Simulation summary

[r2SCAN, quasi-harmonic to first order, at constant pressure, with the electrons' part, if any] magnesium cobalt oxide (MgCo₂O₄) (space group P2/m, No. 10): r2SCAN isobaric heat capacity at 300 K = 122.5 J/(mol K)
[r2SCAN meta-GGA] Ti-Ag-Zn compound TiAg₃Zn₄ (space group P4/mmm, No. 123): distance to the convex hull = 43 meV atom⁻¹, atomisation energy per atom = 2.49 eV per atom, D(EF) = 0.32 per eV per atom, γ_band = 6.08 mJ/(mol K²), density = 8.47 g/cc